Simulation summary

When cubic CaInCl6 [Fm-3m, #225] is calculated with DFT-LDA, the bulk modulus is 33 GPa.